NTa2 (P-3m1) by r2SCAN → net magnetization 0.0 μB per atom
Au5Ca (F-43m) by r2SCAN → one-dimensional r.m.s. amplitude of vibration of calcium atoms at 298 K 0.118 angstrom, one-dimensional r.m.s. amplitude of vibration of gold atoms at 298 K 0.143 angstrom
CoTa2 (I4/mcm) by PBEsol+SOC → a-axis plasma energy 3.4 eV, plasma frequency ωp along c 3.3 eV
Fe4GaIn3Ni8 (Pm-3m) by MACE-MPA-0 (machine-learned potential) → enthalpy of formation 0.0 eV/atom
trigonal MgCl2(0001) on top of cubic Si(110), coincidence cell 2 by r²SCAN+rVV10 with HSE06 band edges → barrier height for holes going from MgCl2 to Si -3.74 eV, barrier height for electrons going from Si to MgCl2 2.15 eV
Ag2TiTeO6 (R3), at 300 K by r2SCAN → wavenumber below which vibrational modes carry 50% of the heat current 44 1/cm, wavenumber below which vibrational modes carry 90% of the heat current 307 1/cm
O6ReTi2 (Pbcn) by r2SCAN → average volume per atom 10 Å^3/atom
cubic K2O(110) on top of tetragonal PdS(101) by r²SCAN+rVV10 with HSE06 band edges → barrier height for holes going from K2O to PdS -0.04 eV, barrier height for electrons going from PdS to K2O 2.30 eV
MnN3Ni8Zn3 (P4/mmm), compare: mixture by BEEF-vdW against the same mixture → reaction energy for formation from competing phases with the BEEF-vdW functional 21 meV atom⁻¹
rhombohedral Zr3O(0001) on top of cubic Mg3NF3(100) by r²SCAN+rVV10 with HSE06 band edges (remark: this method failed a lab check: a barrier's change between two metals on one substrate) → electron Schottky barrier 1.66 eV, hole Schottky barrier 3.82 eV
W3MoRe2C6 (P-6) by r2SCAN → bulk modulus 410 GPa
Al3GaN4 (Pmn2_1), hydrogen interstitial (H_i) by r²SCAN with HSE06 band edges → ε(+/−) − Ev 3.14 eV, Ec − ε(+/−) 1.83 eV
CaO3Sn2 (Pnma) by r²SCAN and r²SCAN+rVV10 → static dielectric constant 11
Ba3S2Se5Th (Imm2), phosphorus substituting for sulfur (P_S), in the growth that favours it most by r²SCAN+rVV10 with HSE06 band edges → energy of formation for net charge +3 with the electron chemical potential at the VBM 0.93 eV, energy of formation for net charge +2 with the electron chemical potential at the VBM 1.38 eV, energy of formation for net charge +1 with the electron chemical potential at the VBM 1.62 eV, energy of formation for net charge 0 with the electron chemical potential at the VBM 2.27 eV, energy of formation for net charge -1 with the electron chemical potential at the VBM 3.44 eV
BiCuIrO6 (Pc), 193Ir Mössbauer spectrum by r2SCAN → Ir Mössbauer shift δ (w.r.t. Ir metal) 0.15 mm/s
GaLi2ScSe2Te2 (P1) by PET-OMAD-S (machine-learned potential) → enthalpy of formation -0.9 eV/atom